DFT results

Formula & Symmetry & Method & Result \\
\hline
Ge$_4$SPoTe$_2$ & Fmm2, No. 42 & r2SCAN & cell volume (Z = 4) 871.2 Å³; volume per atom 27.23 Å³ \\
Al$_4$Se$_3$S & P3m1, No. 156 & PBE+D3(BJ) & cell volume 190.2 Å³; number of formula units Z 1 \\
Ta4Al & I4/m & r2SCAN & cell volume 178.1 Å³; number of atoms in the cell 10 \\
Sc$_2$FeCuCo$_4$C$_2$ & I4/mmm, No. 139 & SevenNet-l3i5 (machine-learned potential) & cell volume (Z = 2) 226.6 Å³; volume per atom 11.33 Å³ \\
La$_2$O$_2$Se & P$\bar{3}$m1, No. 164 & PET-OMat-S (machine-learned potential) & cell volume (Z = 1) 104.6 Å³ \\
Ca$_4$NPTe & Cmcm, No. 63 & PET-OMat-S (machine-learned potential) & cell volume 685.4 Å³; number of formula units Z 4; volume per atom 24.48 Å³ \\
CuCN & P6mm, No. 183 & HSE06+D3 & cell volume 54.01 Å³; number of atoms in the cell 3; volume per atom 18.00 Å³ \\
HfRu$_2$VO$_8$ & P$\bar{4}$m2, No. 115 & PET-OMat-S (machine-learned potential) & cell volume (Z = 1) 150.9 Å³ \\
D019 Ti$_3$Ga & - & r2SCAN & cell volume 129.3 Å³; number of formula units Z 2 \\
SrTi2O5 & Cmcm & r2SCAN & cell volume 390.4 Å³; number of atoms in the cell 32 \\
Ta12Nb3Hg3N7 & C2/m & r2SCAN & cell volume 1455 Å³; number of atoms in the cell 100 \\
Cs4HgP2 & R-3m & r2SCAN & cell volume (hexagonal axes) 952.8 Å³; number of formula units Z 3; volume per atom 45.37 Å³ \\